| formula | space group | theory | remark | result |
|---|---|---|---|---|
| monoclinic Cu2AgAu6 intermetallic | C2/m | r2SCAN | - | product of resistivity and electron mean free path along the least favourable axis 11.5 ×10⁻¹⁶ Ω m² |
| amorphous SiO2/largely crystalline HfO2 with a mixed oxide layer of 75% Sn and 25% Sr | - | r2SCAN with HSE06's opening | a learned potential made the glass | calculated bandgap (slab calculation) 3.731 eV |
| Pb3Sn2S2Se3 | R3m | HSE06 | doubtful | reciprocal of the direction-averaged inverse hole effective mass 0.095 m_e |
| hexagonal BaPdZn intermetallic | P6_3/mmc | r2SCAN | - | abs(CQ) for Pd 100 MHz; highest NQR transition frequency for Pd 30.1 MHz; EFG Vzz (Zn) 7.74 ×10²¹ V/m²; quadrupole asymmetry parameter for zinc 0.00; abs(CQ) for Zn 22.8 MHz; highest NQR transition frequency for Zn 6.85 MHz |
| orthorhombic Co5PtAl6 intermetallic | Cmmm | r2SCAN | - | platinum site moment -0.04 μB |
| tetragonal GeSi3 | P-4m2 | HSE06 with spin–orbit coupling | - | thermoelectric power of the undoped crystal at 600 K 100 μV K⁻¹; thermoelectric power of the undoped crystal at 900 K 78 μV K⁻¹ |
| orthorhombic SbAsTe3 | Pnma | r2SCAN+rVV10 | - | formation energy per atom -0.02 eV/atom |
| Tl2HgPuCl6 | R3 | r2SCAN+rVV10 | - | me* along c 27 m_e |